Computed values

SrPt2Cu2Si4 (P42mc), no spin
functional: DFT-r2SCAN
crystal density: 8.08 g/cm³
cohesion energy: 4.80 eV/atom
DOS at the Fermi level: 0.32 per eV per atom

Ir₂TiGa (I4/mmm)
functional: DFT-r2SCAN
crystal density: 14.46 g/cm³
cohesion energy: 6.22 eV/atom
DOS at the Fermi level: 0.48 per eV per atom

CsLiPdBr₆ (F-43m)
functional: r²SCAN+rVV10
crystal density: 4.22 g/cm³
cohesion energy: 2.65 eV/atom
DOS at the Fermi level: 0.10 per eV per atom

KH₃PO₄Cl (P6₃mc)
functional: r²SCAN+rVV10
crystal density: 2.28 g/cm³
energy relative to competing phases: 41 meV/atom
cohesion energy: 4.15 eV/atom

Sr₃PCl₃ (Pm-3m)
functional: r²SCAN+rVV10
crystal density: 3.09 g/cm³
energy relative to competing phases: 1 meV/atom
cohesion energy: 4.29 eV/atom

HfNiBi (P6₃mc)
functional: DFT-r2SCAN
crystal density: 12.68 g/cm³
cohesion energy: 4.61 eV/atom
DOS at the Fermi level: 0.30 per eV per atom

PbFe2O4 (Ama2)
functional: r²SCAN+U
crystal density: 5.79 g/cm³
energy relative to competing phases: 36 meV/atom

NiCr₂S₄ (C2/m)
functional: r²SCAN+rVV10
crystal density: 4.35 g/cm³
energy relative to competing phases: -6 meV/atom
cohesion energy: 4.44 eV/atom